Computed values

Task: estimate the r²SCAN result for the 193Ir Mössbauer spectrum of IrAgGa4 (space group Cmmm).
Answer: chemical isomer shift of Ir relative to iridium metal -0.43 mm/s

Task: estimate the r²SCAN result for recoil-free γ-ray resonance absorption by iridium-193 in BiCoIrO6 (space group #102).
Answer: chemical isomer shift of Ir relative to iridium metal 0.02 mm/s

Task: estimate the r²SCAN result for the 193Ir Mössbauer spectrum of Ta3Nb3Ir2 (space group R32).
Answer: chemical isomer shift of Ir relative to iridium metal 1.51 mm/s

Q: What does r²SCAN give for recoil-free γ-ray resonance absorption by iridium-193 in Ca2IrPd3Ga4 (space group #115)?
A: The chemical isomer shift of Ir relative to iridium metal is -0.09 mm/s.

Task: estimate the r²SCAN result for recoil-free γ-ray resonance absorption by iridium-193 in Rh6Ir2Pt (space group #12).
Answer: chemical isomer shift of Ir relative to iridium metal 0.58 mm/s

Task: estimate the r²SCAN+rVV10 result for recoil-free γ-ray resonance absorption by iridium-193 in IrSF (space group #160).
Answer: chemical isomer shift of Ir relative to iridium metal -0.81 mm/s

Task: estimate the r²SCAN result for recoil-free γ-ray resonance absorption by iridium-193 in YScIr (space group #62).
Answer: chemical isomer shift of Ir relative to iridium metal 2.50 mm/s

Q: What does r²SCAN give for recoil-free γ-ray resonance absorption by iridium-193 in Ca2IrPt3Al4 (space group #115)?
A: The chemical isomer shift of Ir relative to iridium metal is 0.21 mm/s.

Q: What does r²SCAN give for recoil-free γ-ray resonance absorption by iridium-193 in Y3Ir2Ge2 (space group #57)?
A: The chemical isomer shift of Ir relative to iridium metal is 0.76 mm/s.

Q: What does r²SCAN give for recoil-free γ-ray resonance absorption by iridium-193 in SrIrPdAl5 (space group #44)?
A: The chemical isomer shift of Ir relative to iridium metal is 1.15 mm/s.

Q: What does r²SCAN give for the 193Ir Mössbauer spectrum of ScIr2PdB (space group P4/mmm)?
A: The chemical isomer shift of Ir relative to iridium metal is -0.31 mm/s.

Q: What does r²SCAN give for the 193Ir Mössbauer spectrum of FeIrZn (space group Imm2)?
A: The chemical isomer shift of Ir relative to iridium metal is 0.04 mm/s.

Task: estimate the r²SCAN result for recoil-free γ-ray resonance absorption by iridium-193 in MgZrIrCu (space group #216).
Answer: chemical isomer shift of Ir relative to iridium metal 1.88 mm/s and quadrupole splitting (QS) at the Ir site 0.00 mm/s

Task: estimate the r²SCAN result for the 193Ir Mössbauer spectrum of IrSbTe (space group P21/c).
Answer: chemical isomer shift of Ir relative to iridium metal -0.49 mm/s

Task: estimate the r²SCAN result for recoil-free γ-ray resonance absorption by iridium-193 in Hf2ZrIrN (space group #63).
Answer: chemical isomer shift of Ir relative to iridium metal 1.97 mm/s

Task: estimate the r²SCAN result for recoil-free γ-ray resonance absorption by iridium-193 in BaIrGa3 (space group #74).
Answer: chemical isomer shift of Ir relative to iridium metal -0.04 mm/s

Task: estimate the r²SCAN result for recoil-free γ-ray resonance absorption by iridium-193 in LaIrC2 (space group #9).
Answer: chemical isomer shift of Ir relative to iridium metal 0.46 mm/s

Task: estimate the r²SCAN result for the 193Ir Mössbauer spectrum of Y2CoIrGa4 (space group Amm2).
Answer: chemical isomer shift of Ir relative to iridium metal 0.50 mm/s

Q: What does r²SCAN give for recoil-free γ-ray resonance absorption by iridium-193 in IrZnGa4 (space group #140)?
A: The chemical isomer shift of Ir relative to iridium metal is -0.19 mm/s.

Q: What does r²SCAN give for the 193Ir Mössbauer spectrum of Sc2Mg2IrIn6 (space group P4/mmm)?
A: The chemical isomer shift of Ir relative to iridium metal is -0.76 mm/s.

Task: estimate the r²SCAN result for recoil-free γ-ray resonance absorption by iridium-193 in FeIrAl2 (space group #225).
Answer: chemical isomer shift of Ir relative to iridium metal 0.45 mm/s